Computed values

1. Sc5PS4 (space group Immm): r²SCAN, harmonic, at constant volume harmonic phonon specific heat Cph at 298 K using the r2SCAN functional 223 J/(mol K)
2. Zn2Cu2Ca3P4 (space group P-3m1, No. 164): r2SCAN meta-GGA vibrational contribution to the entropy at 50 K 22 J/(mol K), vibrational contribution to the entropy at 100 K 94 J/(mol K), vibrational contribution to the entropy at 200 K 229 J/(mol K), vibrational contribution to the entropy at 298 K 326 J/(mol K), vibrational contribution to the entropy at 600 K 508 J/(mol K), vibrational contribution to the entropy at 1000 K 647 J/(mol K)
3. In3BeCdAg3Te8 (space group P-4, No. 81): a learned potential, harmonic, on a structure that the potential relaxed and DFT didn't upper-to-lower edge frequency ratio of the lowest phonon band gap (machine-learning potential, 1 if no gap) 1.09, MLIP zero-point energy E_ZPE 23.3 meV per atom, MLIP vibrational entropy S_vib at 298 K 714 J/(mol K)
4. Nb2Al2C3 (space group C2/m, No. 12): PBEsol+DMFT γ 5.621 mJ/(mol K²)
5. HfLuH4 (space group P4/mmm, No. 123): r2SCAN meta-GGA energy above the convex hull 0.0 meV per atom, E_coh 4.00 eV atom⁻¹, density of states at the Fermi level 0.12 per eV per atom, unrenormalised electronic heat capacity coefficient 1.74 mJ/(mol K²), density 10.54 g cm⁻³, DFT+SOC formation energy -0.658 eV atom⁻¹
6. Np2O2Br5 (space group C2/m, No. 12): r²SCAN+U energy above the convex hull 60 meV per atom, density of states at the Fermi level 0.19 per eV per atom, unrenormalised electronic heat capacity coefficient 3.96 mJ/(mol K²), density 5.59 g cm⁻³, DOS at EF with SOC 0.17 per eV per atom
7. Sc2TiSnN (space group P4/mmm): r2SCAN meta-GGA energy above the convex hull 63 meV per atom, E_coh 5.35 eV atom⁻¹, density of states at the Fermi level 0.44 per eV per atom, unrenormalised electronic heat capacity coefficient 5.25 mJ/(mol K²), density 5.36 g cm⁻³, DFT+SOC formation energy -1.189 eV atom⁻¹
8. β-SrBr2: r2SCAN meta-GGA direction-averaged CLTE at 300 K 24.56 ppm/K, Grüneisen constant γ at 300 K 1.904, constant-pressure heat capacity at 300 K 76.56 J/(mol K), third-law entropy at 298.15 K 140.52 J/(mol K) [measured: SrBr2 (P4/n): heat capacity = 75 J/(mol K) (298 K), standard entropy = 135.1 J/(mol K) (298 K)]
9. Au8Zn3 (space group C2/m): r2SCAN meta-GGA energy above the convex hull 14 meV per atom, E_coh 3.03 eV atom⁻¹, density of states at the Fermi level 0.24 per eV per atom, unrenormalised electronic heat capacity coefficient 6.2 mJ/(mol K²), density 16.12 g cm⁻³, DFT+SOC formation energy -0.148 eV atom⁻¹
10. PtRhMo2 (space group Pmmm, No. 47): DFT (PBEsol) lowest ω_opt(Γ) (< 0 if imaginary) 117.0 1/cm, direction-averaged CLTE at 300 K 7.260 ppm/K, Grüneisen constant γ at 300 K 2.388, constant-pressure heat capacity at 300 K 97.92 J/(mol K), third-law entropy at 298.15 K 131.52 J/(mol K)
11. VLa4OSe6 (space group P6_3mc, No. 186): r2SCAN meta-GGA isochoric heat capacity CV at T = 50 K 112 J/(mol K), isochoric heat capacity CV at T = 100 K 211 J/(mol K), isochoric heat capacity CV at T = 200 K 270 J/(mol K), isochoric heat capacity CV at T = 298 K 284 J/(mol K), isochoric heat capacity CV at T = 600 K 295 J/(mol K), isochoric heat capacity CV at T = 1000 K 298 J/(mol K)
12. SnInSe (space group P-3m1, No. 164): r²SCAN+rVV10 vibrational contribution to the entropy at 50 K 27.9 J/(mol K), vibrational contribution to the entropy at 100 K 59.4 J/(mol K), vibrational contribution to the entropy at 200 K 103.5 J/(mol K), vibrational contribution to the entropy at 298 K 132.0 J/(mol K), vibrational contribution to the entropy at 600 K 183.3 J/(mol K), vibrational contribution to the entropy at 1000 K 221.1 J/(mol K)
13. NbTi7N8 (space group Fm-3m, No. 225): r2SCAN meta-GGA energy above the convex hull 27 meV per atom, E_coh 6.69 eV atom⁻¹, density of states at the Fermi level 0.40 per eV per atom, unrenormalised electronic heat capacity coefficient 14.9 mJ/(mol K²), density 5.81 g cm⁻³
14. AlZnMg6Ba2 (space group R-3m, No. 166): r2SCAN meta-GGA energy above the convex hull 71 meV per atom, E_coh 2.01 eV atom⁻¹, density of states at the Fermi level 0.42 per eV per atom, unrenormalised electronic heat capacity coefficient 9.9 mJ/(mol K²), density 2.91 g cm⁻³
15. Al3ZnAg4Ca2 (space group P-4m2, No. 115): r2SCAN meta-GGA energy above the convex hull 73 meV per atom, E_coh 3.01 eV atom⁻¹, density of states at the Fermi level 0.52 per eV per atom, unrenormalised electronic heat capacity coefficient 12.2 mJ/(mol K²), density 5.29 g cm⁻³
16. glassy HfTiO4: r²SCAN+rVV10 (remark: a learned potential made the glass) S_vib at T = 300 K 2.21 k_B per atom, zero-point energy (ZPE) 71.8 meV per atom
17. NiCaSi2 (space group Cmcm, No. 63): PBEsol+DMFT γ 3.868 mJ/(mol K²)
18. LaYCo2Si2 (space group P4mm): r2SCAN meta-GGA E_coh 5.14 eV atom⁻¹, density of states at the Fermi level 0.36 per eV per atom, unrenormalised electronic heat capacity coefficient 5.16 mJ/(mol K²), density 5.89 g cm⁻³
19. Ba4RhAg2 (space group C2/m): r2SCAN meta-GGA energy above the convex hull 33 meV per atom, E_coh 2.98 eV atom⁻¹, density of states at the Fermi level 0.57 per eV per atom, unrenormalised electronic heat capacity coefficient 9.38 mJ/(mol K²), density 5.31 g cm⁻³
20. Rh2LaSb (space group Pnma, No. 62): r2SCAN meta-GGA energy above the convex hull 5 meV per atom, E_coh 5.20 eV atom⁻¹, density of states at the Fermi level 0.49 per eV per atom, unrenormalised electronic heat capacity coefficient 4.60 mJ/(mol K²), density 9.18 g cm⁻³, DFT+SOC formation energy -0.859 eV atom⁻¹
21. Pu2AsCl2 (space group P-3m1, No. 164): r²SCAN+rVV10 energy above the convex hull 43 meV per atom, E_coh 4.56 eV atom⁻¹, density of states at the Fermi level 1.17 per eV per atom, unrenormalised electronic heat capacity coefficient 13.80 mJ/(mol K²), density 7.74 g cm⁻³, DFT+SOC formation energy -1.884 eV atom⁻¹
22. Cu7Nb (space group Fm-3m, No. 225): PBEsol+DMFT γ 38.280 mJ/(mol K²)
23. TiWAl10 (space group P312): PBEsol+DMFT γ 16.10 mJ/(mol K²)
24. L12 Rh3Ta (space group Pm-3m, No. 221): PBEsol+DMFT γ 5.244 mJ/(mol K²)